Simulation summary

We ran PBEsol on PtAl2BaSi in I4mm, no. 107 and found that its lowest optical phonon at the zone centre (negative if imaginary) is 102.9 cm⁻¹, its resistivity from phonons at 300 K (in the basal plane) is 20.36 μΩ cm, its resistivity from phonons at 300 K (along c) is 43.71 μΩ cm, its electron-phonon coupling constant λ is 0.453 and its electrons' mean free path at 300 K is 6.801 nm.
When Ta4N5 (001)/NbAs (001) is calculated with r2SCAN+rVV10, the shortest distance across is 2.30 Å.
We ran HSE06 on a Ti(Si) center in amorphous hafnium-silicon-oxygen (16.7 at.% Hf, 16.7 at.% Si and 66.7 at.% O) (remark: this method missed its lab check; a learned potential made the glass; often inside a band) and found that its standard deviation over sites of the vertical level above valence band (charge 0 to -1) is 0.33 eV.
We ran r2SCAN+rVV10 on YF3 (010)/TiC (100) (remark: an idealized interface; this method failed its lab check) and found that its inverse interface capacitance with relaxed ions is 1.5 m²/F and its added equivalent oxide thickness with relaxed ions is 0.5 Å.
When Al2AgLaSi in Imm2, no. 44 is calculated with r²SCAN, the field gradient Vzz (La) is 3.99 ×10²¹ V/m², the field gradient's asymmetry (La) is 0.10, the quadrupole coupling size (La) is 19.9 MHz, the highest NQR line (La) is 4.26 MHz, the field gradient Vzz (Ag) is -4.68 ×10²¹ V/m² and the field gradient's asymmetry (Ag) is 0.20.
When P-3m1 La2O2S(0001) on I41/amd LuPO4(100) is calculated with r2SCAN+rVV10 with HSE06 band edges, the valence offset (film less substrate) is 1.95 eV and the conduction offset (film less substrate) is -2.26 eV.
We ran rVV10 on sulfuryl chloride in Fdd2, no. 43 (at 2 GPa) and found that its lowest optical phonon at the zone centre (negative if imaginary) is -43.46 cm⁻¹.
When CS14 in R-3m, no. 166 (at 3 GPa) is calculated with HSE06+D3 (remark: without LO-TO splitting), the highest zone-center phonon is 1565 cm-1.